DFT results

We ran DFT (PBEsol) on Fe2Co3Pt3 (P-4m2) and found that its unit cell volume (8 atoms) is 101.1 Å³.

When epsilon-cobalt monosilicide is calculated with GFN1-xTB (tight binding), the volume of the conventional unit cell is 91.95 Å³ and the number of atoms in the cell is 8.

When zirconium monosilicide (ZrSi) (#225) is calculated with PET-OMat-S (machine-learned potential), the volume of the unit cell is 157.4 Å³ and the number of formula units Z is 4.

We ran MACE-MPA-0 (machine-learned potential) on Si2GeP4 (#74) and found that its volume of the unit cell (28 atoms) is 505.0 Å³.

When cubic perovskite strontium cobaltite is calculated with r2SCAN meta-GGA, the volume of the unit cell is 55.00 Å³ and the number of formula units Z is 1.

When defect stannite zinc gallium selenide is calculated with r2SCAN meta-GGA, the volume of the unit cell (Z = 2) is 336.6 Å³.

We ran r2SCAN+rVV10 on KTl3Cl4 (#229) and found that its cell volume V (Z = 2) is 432.8 Å³.

When HfTiPd2Ge4 (#99) is calculated with DFT (PBEsol), the volume of the conventional unit cell is 128.2 Å³, the number of formula units Z is 1 and the volume per atom is 16.03 Å³.

When barium thiosilicate (Ba2SiS4) (#62) is calculated with r2SCAN+rVV10, the volume of the unit cell is 725.8 Å³ and the number of formula units Z is 4.

We ran r2SCAN meta-GGA on Pd3In2Sb (Cmcm) and found that its cell volume V (24 atoms) is 485.4 Å³ and its volume per atom is 20.22 Å³.

We ran TM on Hg4SSe2Te (#121) and found that its conventional cell volume is 474.7 Å³ and its number of formula units Z is 2.

We ran r2SCAN meta-GGA on Nb3MoCo2 (#42) and found that its conventional cell volume is 359.5 Å³ and its number of formula units Z is 4.

We ran r2SCAN meta-GGA on K2FeTe2 (#72) and found that its unit cell volume is 702.2 Å³ and its number of formula units Z is 4.

When ZnHF (#216) is calculated with DFT (PBEsol), the volume of the conventional unit cell is 116.1 Å³ and the number of formula units Z is 4.

We ran DFT (PBEsol) on Cd5S4Se (#166) and found that its unit cell volume (hexagonal axes) is 604.9 Å³ and its number of formula units Z is 3.

When Ca2NI (#194) is calculated with r2SCANh, the cell volume is 181.7 Å³, the number of formula units Z is 2 and the volume per atom is 22.71 Å³.

We ran r2SCAN+rVV10 on NaInPaCl6 (#163) and found that its conventional cell volume (Z = 2) is 563.0 Å³.

We ran HSE06 hybrid DFT on Ti3Zn (I4/mmm) and found that its volume of the conventional unit cell is 129.7 Å³ and its number of formula units Z is 2.

We ran r2SCAN meta-GGA on Fe3InN (#221) and found that its cell volume (Z = 1) is 60.60 Å³.

We ran DFT (PBEsol) on ScB4Al3N8 (#6) and found that its conventional cell volume is 139.1 Å³, its number of formula units Z is 1 and its volume per atom is 8.692 Å³.

We ran r2SCAN meta-GGA on Tl2SrTa2O7 (#139) and found that its volume of the conventional unit cell is 364.1 Å³, its number of formula units Z is 2 and its volume per atom is 15.17 Å³.

We ran r2SCAN meta-GGA on EuZnPH (#186) and found that its volume of the unit cell is 139.7 Å³ and its number of formula units Z is 2.

We ran r2SCAN meta-GGA on InAl3AsBi3 (#160) and found that its unit cell volume (hexagonal axes, Z = 3) is 748.8 Å³.

When Zr3AuN (#221) is calculated with DFT (PBEsol), the conventional cell volume is 85.78 Å³ and the number of atoms in the cell is 5.